First-principles data

- MgSi23 (Pm-3n), at 600 K: r²SCAN lattice thermal conductivity (k_L) 4.3 W/m-K, lattice contribution to thermal conductivity in the isotopically pure limit 4.3 W/m-K, lattice thermal conductivity at a grain size of 100 nm 2.9 W/m-K, phonon thermal diffusivity D_ph 2.4 mm²/s, constant-volume heat capacity 1.78 MJ/(m³ K), heat-capacity-weighted anharmonic linewidth (% of frequency) 2.3
- tetragonal Al2AsP (I-42d, #122), at 300 K: r²SCAN a-axis phonon thermal conductivity κ_ph 46 W/m-K, lattice thermal conductivity along [010] 46 W/m-K, κ_L along c 45 W/m-K
- monoclinic Ca2MgPtO6 (P2_1/c, #14), at 300 K: r²SCAN lattice thermal conductivity (k_L) 5.3 W/m-K, lattice contribution to thermal conductivity in the isotopically pure limit 5.3 W/m-K, lattice thermal conductivity at a grain size of 100 nm 3.7 W/m-K, phonon thermal diffusivity D_ph 1.9 mm²/s, constant-volume heat capacity 2.83 MJ/(m³ K), heat-capacity-weighted anharmonic linewidth (% of frequency) 2.0
- monoclinic MgGe(PO4)2 (C2/m, #12), at 600 K: r²SCAN a-axis phonon thermal conductivity κ_ph 5.0 W/m-K, lattice thermal conductivity along [010] 6.7 W/m-K, κ_L along c 3.1 W/m-K
- trigonal YScTeO6 (P-31c, #163), at 600 K: r²SCAN lattice thermal conductivity (k_L) 4.7 W/m-K, lattice contribution to thermal conductivity in the isotopically pure limit 4.7 W/m-K, lattice thermal conductivity at a grain size of 100 nm 3.5 W/m-K, phonon thermal diffusivity D_ph 1.6 mm²/s, constant-volume heat capacity 2.95 MJ/(m³ K), heat-capacity-weighted anharmonic linewidth (% of frequency) 2.6
- orthorhombic Na2MgSiO4 (Pna2_1, #33), at 300 K: r²SCAN lattice thermal conductivity along [010] 1.5 W/m-K, κ_L along c 2.4 W/m-K
- columbite-type MgV2O6, at 600 K: r²SCAN a-axis phonon thermal conductivity κ_ph 2.7 W/m-K, lattice thermal conductivity along [010] 2.3 W/m-K, κ_L along c 4.2 W/m-K
- triclinic Ga(SO4)F (P-1, #2), at 300 K: r²SCAN lattice thermal conductivity (k_L) 5.0 W/m-K, lattice contribution to thermal conductivity in the isotopically pure limit 5.0 W/m-K, lattice thermal conductivity at a grain size of 100 nm 3.8 W/m-K, phonon thermal diffusivity D_ph 2.1 mm²/s, constant-volume heat capacity 2.39 MJ/(m³ K), heat-capacity-weighted anharmonic linewidth (% of frequency) 2.0